Computed values

r2SCAN+rVV10 shifted to the HSE06 gap gives orthorhombic Na₂TlCl₅ (space group Cmcm, #63) a refractive index at 589 nm (along a) of 1.77, a refractive index at 589 nm (along b) of 1.84 and a refractive index at 589 nm (along c) of 1.96.